Calculated properties

Crystal & Symmetry & Method & Remark & E_form [eV atom⁻¹] \\
\hline
HgMg6Se3Te4 & R3m & LDA & doubtful: it includes the strain energy of another functional's geometry & -0.83 \\
Rb2ZnGeTe4 & I-42m & PBEsol & - & -0.56 \\
MoGdO4Br & P-1 & r2SCAN & - & -2.61 \\
Ga2Ni4Co2C & P4/mmm & r2SCAN & - & -0.15 \\